In3Ga2P4Sb (R3m)
functional: DFT (PBEsol)
unit cell volume (hexagonal axes): 746.3 Å³
number of atoms in the cell: 30

ErCuO3 (R-3c, rhombohedral)
functional: DFT (r2SCAN)
remark: not the ground state
unit cell volume (hexagonal axes): 316.0 Å³
number of formula units Z: 6
volume per atom: 10.53 Å³

CdZn2Se3 (Cc, monoclinic)
functional: hybrid DFT (HSE06)
cell volume V (Z = 4): 598.8 Å³

Mg6CdAl (P4/mmm)
functional: OFR2
volume of the unit cell: 164.6 Å³
number of atoms in the cell: 8
volume per atom: 20.58 Å³

Ba4AsP (P4/mmm, tetragonal)
functional: DFT (r2SCAN)
unit cell volume (6 atoms): 234.0 Å³
volume per atom: 39.01 Å³

GeZn3O4 (P4/mmm)
functional: DFT (PBEsol)
unit cell volume (8 atoms): 84.96 Å³
volume per atom: 10.62 Å³

MgVO2 (R-3m, rhombohedral)
functional: HSEsol
conventional cell volume (hexagonal axes): 111.8 Å³
number of atoms in the cell: 12

Hf3Fe8Sn (R3m, rhombohedral)
functional: DFT (r2SCAN)
cell volume (hexagonal axes): 519.8 Å³
number of formula units Z: 3